When CaCd5P4 (P-3m1) is calculated with r²SCAN, the cell volume V is 219.5 Å³, the number of atoms in the cell is 10 and the volume per atom is 21.95 Å³. We ran r2SCAN+rVV10 on Cs2Pd3Te4 (Fmmm) and found that its cell volume V is 1178 Å³, its number of formula units Z is 4 and its volume per atom is 32.72 Å³.